r²SCAN predicts that B35 CoSn has a specific heat at 300 K of 0.275 J/(g K) and an electrons part of heat capacity of 0.8 J/(mol K). r2SCAN+rVV10 predicts that InBi (space group P4/nmm, tetragonal) has a specific heat at 300 K of 0.155 J/(g K) and an electrons part of heat capacity of 0.4 J/(mol K). r²SCAN gives MnP-type PdGe (space group Pnma, orthorhombic) a specific heat at 300 K of 0.274 J/(g K) and an electrons part of heat capacity of 0.4 J/(mol K). r²SCAN predicts that Ti3VN4 (space group Pm-3m, cubic) has a specific heat at 300 K of 0.604 J/(g K) and an electrons part of heat capacity of 1.6 J/(mol K). r²SCAN predicts that LaAl4 (space group I4/mmm, tetragonal) has a specific heat at 300 K of 0.476 J/(g K) and an electrons part of heat capacity of 1.5 J/(mol K). r²SCAN gives W6Co6C (space group Fd-3m) a specific heat at 300 K of 0.206 J/(g K) and an electrons part of heat capacity of 8 J/(mol K). r²SCAN gives B1 ZrC a specific heat at 300 K of 0.371 J/(g K) and an electrons part of heat capacity of 0.2 J/(mol K). r²SCAN gives CoNiSi4 (space group P4/mmm) a specific heat at 300 K of 0.555 J/(g K) and an electrons part of heat capacity of 0.6 J/(mol K). r²SCAN gives L12 Pd3Sn (space group Pm-3m, cubic) a specific heat at 300 K of 0.230 J/(g K) and an electrons part of heat capacity of 0.4 J/(mol K). r²SCAN gives Ti5CuSb2 (space group I4/mcm, tetragonal) a specific heat at 300 K of 0.357 J/(g K) and an electrons part of heat capacity of 4.8 J/(mol K). r²SCAN predicts that L12 TiPt3 has a specific heat at 300 K of 0.156 J/(g K) and an electrons part of heat capacity of 1.2 J/(mol K). r²SCAN gives SrPdIn2 (space group Cmcm, orthorhombic) a specific heat at 300 K of 0.239 J/(g K) and an electrons part of heat capacity of 1.2 J/(mol K). r²SCAN predicts that BaZn2Sn2 (space group P4/nmm, tetragonal) has a specific heat at 300 K of 0.250 J/(g K) and an electrons part of heat capacity of 1.0 J/(mol K). r²SCAN predicts that A15 Mo3Si (space group Pm-3n, cubic) has a specific heat at 300 K of 0.290 J/(g K) and an electrons part of heat capacity of 1.2 J/(mol K). r²SCAN gives C11b WSi2 a specific heat at 300 K of 0.269 J/(g K) and an electrons part of heat capacity of 0.3 J/(mol K). r²SCAN gives Hf2Si (space group I4/mcm) a specific heat at 300 K of 0.182 J/(g K) and an electrons part of heat capacity of 0.9 J/(mol K). r²SCAN predicts that MnFe2Sn3 (space group Cmmm, orthorhombic) has a specific heat at 300 K of 0.284 J/(g K) and an electrons part of heat capacity of 2.4 J/(mol K). r²SCAN gives boron carbide (B13C2) a specific heat at 300 K of 1.07 J/(g K) and an electrons part of heat capacity of 3 J/(mol K). r²SCAN predicts that fcc Pd has a specific heat at 300 K of 0.241 J/(g K) and an electrons part of heat capacity of 1.1 J/(mol K). r²SCAN predicts that LaMg2Pd (space group Cmcm) has a specific heat at 300 K of 0.335 J/(g K) and an electrons part of heat capacity of 1.6 J/(mol K). r²SCAN gives BaPd (space group Cmcm, orthorhombic) a specific heat at 300 K of 0.207 J/(g K) and an electrons part of heat capacity of 0.2 J/(mol K). r²SCAN gives LaCoIn5 (space group P4/mmm) a specific heat at 300 K of 0.230 J/(g K) and an electrons part of heat capacity of 2.1 J/(mol K). r²SCAN predicts that L10 MnGa has a specific heat at 300 K of 0.392 J/(g K) and an electrons part of heat capacity of 0.6 J/(mol K). r²SCAN predicts that eta-AuSn4 (space group Ccce, orthorhombic) has a specific heat at 300 K of 0.192 J/(g K) and an electrons part of heat capacity of 1.5 J/(mol K). r²SCAN gives primitive tetragonal YRh4B4 a specific heat at 300 K of 0.352 J/(g K) and an electrons part of heat capacity of 2.7 J/(mol K). r²SCAN gives post-perovskite CaIrO3 a specific heat at 300 K of 0.353 J/(g K) and an electrons part of heat capacity of 1.0 J/(mol K). r²SCAN predicts that delta-Ni2Al3 (space group P-3m1, trigonal) has a specific heat at 300 K of 0.563 J/(g K) and an electrons part of heat capacity of 1.0 J/(mol K). r²SCAN gives HfTi3C4 (space group Pm-3m, cubic) a specific heat at 300 K of 0.392 J/(g K) and an electrons part of heat capacity of 0.8 J/(mol K). r²SCAN gives gamma-MoC (space group P-6m2, hexagonal) a specific heat at 300 K of 0.327 J/(g K) and an electrons part of heat capacity of 0.2 J/(mol K). r²SCAN gives Y9In3N2 (space group P-3m1) a specific heat at 300 K of 0.291 J/(g K) and an electrons part of heat capacity of 7 J/(mol K). r²SCAN predicts that NbMnSi (space group P-62m, hexagonal) has a specific heat at 300 K of 0.383 J/(g K) and an electrons part of heat capacity of 1.2 J/(mol K). r²SCAN gives eta-carbide-type Ti4Cu2O a specific heat at 300 K of 0.475 J/(g K) and an electrons part of heat capacity of 2.8 J/(mol K).